First-principles data

ScYN2 (space group P4/mmm) was studied in PBE, where its volume of the conventional unit cell (4 atoms) equals 52.96 Å³ and its volume per atom equals 13.24 Å³.